First-principles data

Y2ZrIn3 [P4/mmm]; DFT (r2SCAN); interband imaginary permittivity ε″ at 0.5 eV 44; interband imaginary permittivity ε″ at 0.75 eV 29; interband imaginary permittivity ε″ at 1 eV 22; interband imaginary permittivity ε″ at 1.25 eV 20; interband imaginary permittivity ε″ at 1.5 eV 16; interband imaginary permittivity ε″ at 2 eV 19
CoNiRh2 [P4/mmm]; r2SCAN + SOC; orbital magnetic moment of cobalt with spins along c 0.072 μ_B; orbital magnetic moment of nickel with spins along c 0.047 μ_B; cobalt orbital moment m_orb for S ∥ a 0.074 μ_B
orthorhombic Ba3CaSn2 [Ibam], (010) surface plane, Ba termination above Sn; DFT (r2SCAN); E_surf 0.4 J m-2
monoclinic palladous sulfate [C2/c], H at an interstitial site (H_i); r2SCAN with HSE06 band edges; trap level Et − Ev (+/0) 1.96 eV; trap depth Ec − Et (+/0) 1.20 eV; trap level Et − Ev (0/-) 2.68 eV; trap depth Ec − Et (0/-) 0.47 eV
monoclinic La2AgPtO6 [C2/m]; hybrid DFT (HSE06); calculated Eg 1.4 eV
tetragonal Zr2Ni2AlBi [I-42d]; r2SCAN + SOC (remark: The undoped crystal's own electrons and holes change the coefficient by 10 μV/K or more up to 10¹⁹ per cm³ at 600 K and up to 10²⁰ at 900 K, and the second set's often at heavier doping and lower temperature too. Those values, of which some even have their sign reversed, hang on the gap, and on giving electrons and holes the same relaxation time. HSE06 gives these bands a gap of 0.68 eV); carrier concentration n = p in the undoped material at 600 K 5.7e+17 cm^-3; carrier concentration n = p in the undoped material at 900 K 1e+19 cm^-3
C15H11ClO2 [P21]; hybrid DFT (HSE06); calculated min. direct gap 4.93 eV; calculated Eg^SOC 4.91 eV
cubic ytterbium hexaboride [Pm-3m]; PBE+D3; formation enthalpy -0.4 eV/atom